When MoC(10-10) [P-6m2] on top of Al(100) [Fm-3m], fit 2 is calculated with r2SCAN+rVV10, the work of separation is 4.39 J/m², the shortest distance across is 2.07 Å and the contact potential is 1.17 eV.

When LuMg(110) [Pm-3m] on top of Si3Ge(112) [P-4m2] [diamond structure (110)] is calculated with r2SCAN+rVV10 (remark: this method failed a lab check: work of separation), the work of separation is 2.97 J/m².

We ran r2SCAN+rVV10 on TaRu(101) [P4/mmm] on top of ZrRh3(100) [Pm-3m] and found that its work of separation is 5.01 J/m², its shortest distance across is 2.42 Å and its contact potential is 0.01 eV.

We ran r2SCAN+rVV10 on Pm-3m YMg(100) on Fm-3m BaO(100) (remark: this method failed a lab check: work of separation) and found that its work of separation is 1.73 J/m².

When the AgMg(110)/bixbyite-structured Sc2O3(110) interface is calculated with r2SCAN+rVV10 (remark: this method failed a lab check: a work of adhesion's change between two substrates), the work of separation is 0.980 J/m², the work of adhesion (at most twice the metal's surface energy) is 0.983 J/m² and the contact angle is 95.6 degrees.

We ran r2SCAN+rVV10 on InGaAs2(112) [P-4m2] [zincblende (110)] on top of CdSe(110) [F-43m], fit 2 and found that its work of separation is 1.15 J/m², its shortest distance across is 2.50 Å and its interface dipole is -0.17 eV.

When ThIr5(0001) [P6/mmm] on top of Li3Sb(110) [Fm-3m], fit 2 is calculated with r2SCAN+rVV10 (remark: this method failed a lab check: work of separation), the work of separation is 2.83 J/m².

When I-42d ZnGeAs2(110) on I-42d CdSiAs2(110) is calculated with r2SCAN+rVV10, the work of separation is 1.62 J/m², the shortest distance across is 2.37 Å and the interface dipole is 0.15 eV.

When TaO2(100) [P4_2/mnm] on top of Sr3GaN3(0001) [P6_3/m] is calculated with r2SCAN+rVV10 (remark: this method failed a lab check: work of separation), the work of separation is 1.70 J/m².

When P-3m1 Ba3MgNb2O9(10-12) on P63/mmc AgCoO2(10-10) is calculated with r2SCAN+rVV10, the work of separation is 1.32 J/m², the shortest distance across is 1.94 Å and the interface dipole is -0.80 eV.

We ran r2SCAN+rVV10 on Ca4Sb2O(001) [I4/mmm] on top of LaSF(001) [P4/nmm] and found that its work of separation is 0.466 J/m², its shortest distance across is 2.82 Å and its interface dipole is -0.476 eV.

We ran r2SCAN+rVV10 on CoO(100) [Fm-3m] on top of Al4CO4(010) [Cmc2_1] and found that its work of separation is 0.93 J/m², its shortest distance across is 1.84 Å and its interface dipole is -0.45 eV.